Computed values

r2SCAN + SOC run on LiInI₄O₁₂ [P1̄], p-type carriers (remark: The holes are so heavy that they may hop rather than move in bands, which the calculation assumes) finished: Seebeck coefficient S at T = 600 K and doping concentration 1e+18 cm⁻³ = 756 μV K⁻¹, Seebeck coefficient S at T = 600 K and doping concentration 1e+19 cm⁻³ = 557 μV K⁻¹, Seebeck coefficient S at T = 600 K and doping concentration 1e+20 cm⁻³ = 360 μV K⁻¹, Seebeck coefficient S at T = 600 K and doping concentration 1e+21 cm⁻³ = 166 μV K⁻¹
HSE06 + SOC run on RhScLa₂O₆ [P2₁/c], p-type carriers finished: Seebeck coefficient S at T = 600 K and doping concentration 1e+18 cm⁻³ = 771 μV K⁻¹, Seebeck coefficient S at T = 600 K and doping concentration 1e+19 cm⁻³ = 573 μV K⁻¹, Seebeck coefficient S at T = 600 K and doping concentration 1e+20 cm⁻³ = 376 μV K⁻¹, Seebeck coefficient S at T = 600 K and doping concentration 1e+21 cm⁻³ = 189 μV K⁻¹
HSE06 + SOC run on Y2Cu2O2TeSe [P4mm], holes finished: Seebeck coefficient S at T = 600 K and doping concentration 1e+18 cm⁻³ = 656 μV K⁻¹, Seebeck coefficient S at T = 600 K and doping concentration 1e+19 cm⁻³ = 461 μV K⁻¹, Seebeck coefficient S at T = 600 K and doping concentration 1e+20 cm⁻³ = 285 μV K⁻¹, Seebeck coefficient S at T = 600 K and doping concentration 1e+21 cm⁻³ = 135 μV K⁻¹
r2SCAN + SOC run on BeP₂ [P4₁2₁2], conduction-band electrons finished: Seebeck coefficient S at T = 600 K and doping concentration 1e+18 cm⁻³ = -624 μV K⁻¹, Seebeck coefficient S at T = 600 K and doping concentration 1e+19 cm⁻³ = -426 μV K⁻¹, Seebeck coefficient S at T = 600 K and doping concentration 1e+20 cm⁻³ = -230 μV K⁻¹, Seebeck coefficient S at T = 600 K and doping concentration 1e+21 cm⁻³ = -73 μV K⁻¹
r2SCAN + SOC run on AgZn2GaTe4 [I-42m], electrons finished: Seebeck coefficient S at T = 600 K and doping concentration 1e+18 cm⁻³ = -300 μV K⁻¹, Seebeck coefficient S at T = 600 K and doping concentration 1e+19 cm⁻³ = -136 μV K⁻¹, Seebeck coefficient S at T = 600 K and doping concentration 1e+20 cm⁻³ = -102 μV K⁻¹
r2SCAN + SOC run on ordered Mg₀.₂₅Zn₀.₇₅Se [P4̄3m], p-type carriers finished: Seebeck coefficient S at T = 600 K and doping concentration 1e+18 cm⁻³ = 629 μV K⁻¹, Seebeck coefficient S at T = 600 K and doping concentration 1e+19 cm⁻³ = 432 μV K⁻¹, Seebeck coefficient S at T = 600 K and doping concentration 1e+20 cm⁻³ = 242 μV K⁻¹, Seebeck coefficient S at T = 600 K and doping concentration 1e+21 cm⁻³ = 102 μV K⁻¹
r2SCAN + SOC run on AlHg₂CuSe₄ [I4̄], conduction-band electrons (remark: The undoped crystal's own electrons and holes change the coefficient by 10 μV/K or more up to 10¹⁸ per cm³ at 600 K and up to 10¹⁹ at 900 K, and the second set's often at heavier doping and lower temperature too. Those values hang on the gap, and on giving electrons and holes the same relaxation time. r2SCAN usually makes a gap too narrow. HSE06 gives these bands a gap of 0.82 eV) finished: Seebeck coefficient S at T = 600 K and doping concentration 1e+18 cm⁻³ = -120 μV K⁻¹, Seebeck coefficient S at T = 600 K and doping concentration 1e+19 cm⁻³ = -92 μV K⁻¹
HSE06 + SOC run on SnPdSe₄ [C2/m], conduction-band electrons finished: Seebeck coefficient S at T = 600 K and doping concentration 1e+18 cm⁻³ = -53 μV K⁻¹, Seebeck coefficient S at T = 600 K and doping concentration 1e+19 cm⁻³ = -392 μV K⁻¹, Seebeck coefficient S at T = 600 K and doping concentration 1e+20 cm⁻³ = -283 μV K⁻¹, Seebeck coefficient S at T = 600 K and doping concentration 1e+21 cm⁻³ = -128 μV K⁻¹
HSE06 + SOC run on YCuOS [P4/nmm], electrons finished: Seebeck coefficient S at T = 600 K and doping concentration 1e+18 cm⁻³ = -461 μV K⁻¹, Seebeck coefficient S at T = 600 K and doping concentration 1e+19 cm⁻³ = -268 μV K⁻¹, Seebeck coefficient S at T = 600 K and doping concentration 1e+20 cm⁻³ = -109 μV K⁻¹
HSE06 + SOC run on ScAgSrSe₃ [P2₁/m], p-type carriers finished: Seebeck coefficient S at T = 600 K and doping concentration 1e+18 cm⁻³ = 560 μV K⁻¹, Seebeck coefficient S at T = 600 K and doping concentration 1e+19 cm⁻³ = 364 μV K⁻¹, Seebeck coefficient S at T = 600 K and doping concentration 1e+20 cm⁻³ = 181 μV K⁻¹, Seebeck coefficient S at T = 600 K and doping concentration 1e+21 cm⁻³ = 51 μV K⁻¹
r2SCAN + SOC run on Ti₃Zr₂Pb₅O₁₅ [Pmm2], p-type carriers finished: Seebeck coefficient S at T = 600 K and doping concentration 1e+18 cm⁻³ = 576 μV K⁻¹, Seebeck coefficient S at T = 600 K and doping concentration 1e+19 cm⁻³ = 379 μV K⁻¹, Seebeck coefficient S at T = 600 K and doping concentration 1e+20 cm⁻³ = 188 μV K⁻¹, Seebeck coefficient S at T = 600 K and doping concentration 1e+21 cm⁻³ = 72 μV K⁻¹
HSE06 + SOC run on NiSiTe [Pca2₁], conduction-band electrons finished: Seebeck coefficient S at T = 600 K and doping concentration 1e+18 cm⁻³ = 61 μV K⁻¹, Seebeck coefficient S at T = 600 K and doping concentration 1e+19 cm⁻³ = 61 μV K⁻¹, Seebeck coefficient S at T = 600 K and doping concentration 1e+20 cm⁻³ = 53 μV K⁻¹, Seebeck coefficient S at T = 600 K and doping concentration 1e+21 cm⁻³ = -36 μV K⁻¹
r2SCAN + SOC run on V₃KO₈ [P2₁/m], conduction-band electrons finished: Seebeck coefficient S at T = 600 K and doping concentration 1e+18 cm⁻³ = -712 μV K⁻¹, Seebeck coefficient S at T = 600 K and doping concentration 1e+19 cm⁻³ = -514 μV K⁻¹, Seebeck coefficient S at T = 600 K and doping concentration 1e+20 cm⁻³ = -315 μV K⁻¹, Seebeck coefficient S at T = 600 K and doping concentration 1e+21 cm⁻³ = -118 μV K⁻¹
r2SCAN + SOC run on InBi₃Ag₄S₈ [R3̄m], p-type carriers (remark: The undoped crystal's own electrons and holes change the coefficient by 10 μV/K or more up to 10²⁰ per cm³ at 300 K, up to 10²¹ at 600 K and up to 10²¹ at 900 K, and the second set's often at heavier doping and lower temperature too. Those values hang on the overlap, and on giving electrons and holes the same relaxation time. r2SCAN can close a real gap. HSE06 gives these bands a gap of 0.06 eV) finished: Seebeck coefficient S at T = 600 K and doping concentration 1e+18 cm⁻³ = 51 μV K⁻¹, Seebeck coefficient S at T = 600 K and doping concentration 1e+19 cm⁻³ = 55 μV K⁻¹, Seebeck coefficient S at T = 600 K and doping concentration 1e+20 cm⁻³ = 87 μV K⁻¹, Seebeck coefficient S at T = 600 K and doping concentration 1e+21 cm⁻³ = 103 μV K⁻¹
HSE06 + SOC run on rocksalt YSb, p-type carriers finished: Seebeck coefficient S at T = 600 K and doping concentration 1e+18 cm⁻³ = -16 μV K⁻¹, Seebeck coefficient S at T = 600 K and doping concentration 1e+19 cm⁻³ = -16 μV K⁻¹, Seebeck coefficient S at T = 600 K and doping concentration 1e+20 cm⁻³ = -15 μV K⁻¹, Seebeck coefficient S at T = 600 K and doping concentration 1e+21 cm⁻³ = 11 μV K⁻¹
HSE06 + SOC run on Cu₂YLaO₂Te₂ [P4mm], p-type carriers finished: Seebeck coefficient S at T = 600 K and doping concentration 1e+18 cm⁻³ = 546 μV K⁻¹, Seebeck coefficient S at T = 600 K and doping concentration 1e+19 cm⁻³ = 352 μV K⁻¹, Seebeck coefficient S at T = 600 K and doping concentration 1e+20 cm⁻³ = 185 μV K⁻¹, Seebeck coefficient S at T = 600 K and doping concentration 1e+21 cm⁻³ = 80 μV K⁻¹
r2SCAN + SOC run on YSi₃N₅ [P2₁2₁2₁], p-type carriers finished: Seebeck coefficient S at T = 600 K and doping concentration 1e+18 cm⁻³ = 782 μV K⁻¹, Seebeck coefficient S at T = 600 K and doping concentration 1e+19 cm⁻³ = 584 μV K⁻¹, Seebeck coefficient S at T = 600 K and doping concentration 1e+20 cm⁻³ = 386 μV K⁻¹, Seebeck coefficient S at T = 600 K and doping concentration 1e+21 cm⁻³ = 187 μV K⁻¹
r2SCAN + SOC run on ordered Hf₀.₅Zr₀.₅O₂ [P4̄m2], p-type carriers finished: Seebeck coefficient S at T = 600 K and doping concentration 1e+18 cm⁻³ = 867 μV K⁻¹, Seebeck coefficient S at T = 600 K and doping concentration 1e+19 cm⁻³ = 668 μV K⁻¹, Seebeck coefficient S at T = 600 K and doping concentration 1e+20 cm⁻³ = 470 μV K⁻¹, Seebeck coefficient S at T = 600 K and doping concentration 1e+21 cm⁻³ = 275 μV K⁻¹
HSE06 + SOC run on Ca2Ti2SnO8 [C2/m], electrons finished: Seebeck coefficient S at T = 600 K and doping concentration 1e+18 cm⁻³ = -754 μV K⁻¹, Seebeck coefficient S at T = 600 K and doping concentration 1e+19 cm⁻³ = -556 μV K⁻¹, Seebeck coefficient S at T = 600 K and doping concentration 1e+20 cm⁻³ = -358 μV K⁻¹, Seebeck coefficient S at T = 600 K and doping concentration 1e+21 cm⁻³ = -162 μV K⁻¹
HSE06 + SOC run on As₂S₅ [Fdd2], conduction-band electrons finished: Seebeck coefficient S at T = 600 K and doping concentration 1e+18 cm⁻³ = -665 μV K⁻¹, Seebeck coefficient S at T = 600 K and doping concentration 1e+19 cm⁻³ = -467 μV K⁻¹, Seebeck coefficient S at T = 600 K and doping concentration 1e+20 cm⁻³ = -272 μV K⁻¹, Seebeck coefficient S at T = 600 K and doping concentration 1e+21 cm⁻³ = -97 μV K⁻¹
HSE06 + SOC run on BaAl₂O₇B₂ [R32], conduction-band electrons finished: Seebeck coefficient S at T = 600 K and doping concentration 1e+18 cm⁻³ = -504 μV K⁻¹, Seebeck coefficient S at T = 600 K and doping concentration 1e+19 cm⁻³ = -308 μV K⁻¹, Seebeck coefficient S at T = 600 K and doping concentration 1e+20 cm⁻³ = -131 μV K⁻¹
r2SCAN + SOC run on pyrite-type PdN2 [Pa-3], electrons (remark: The undoped crystal's own electrons and holes change the coefficient by 10 μV/K or more up to 10²⁰ per cm³ at 300 K, up to 10²¹ at 600 K and up to 10²¹ at 900 K, and the second set's often at heavier doping and lower temperature too. Those values, of which some even have their sign reversed, hang on the gap, and on giving electrons and holes the same relaxation time. r2SCAN usually makes a gap too narrow. HSE06 gives these bands a gap of 0.16 eV) finished: Seebeck coefficient S at T = 600 K and doping concentration 1e+18 cm⁻³ = 9 μV K⁻¹, Seebeck coefficient S at T = 600 K and doping concentration 1e+19 cm⁻³ = 6 μV K⁻¹, Seebeck coefficient S at T = 600 K and doping concentration 1e+20 cm⁻³ = -22 μV K⁻¹, Seebeck coefficient S at T = 600 K and doping concentration 1e+21 cm⁻³ = -73 μV K⁻¹
HSE06 + SOC run on InMg₂AgS₄ [I4̄2m], p-type carriers finished: Seebeck coefficient S at T = 600 K and doping concentration 1e+18 cm⁻³ = 765 μV K⁻¹, Seebeck coefficient S at T = 600 K and doping concentration 1e+19 cm⁻³ = 566 μV K⁻¹, Seebeck coefficient S at T = 600 K and doping concentration 1e+20 cm⁻³ = 370 μV K⁻¹, Seebeck coefficient S at T = 600 K and doping concentration 1e+21 cm⁻³ = 187 μV K⁻¹
r2SCAN + SOC run on Ca2Sn3O8 [C2/m], holes (remark: The holes are so heavy that they may hop rather than move in bands, which the calculation assumes) finished: Seebeck coefficient S at T = 600 K and doping concentration 1e+18 cm⁻³ = 850 μV K⁻¹, Seebeck coefficient S at T = 600 K and doping concentration 1e+19 cm⁻³ = 652 μV K⁻¹, Seebeck coefficient S at T = 600 K and doping concentration 1e+20 cm⁻³ = 453 μV K⁻¹, Seebeck coefficient S at T = 600 K and doping concentration 1e+21 cm⁻³ = 255 μV K⁻¹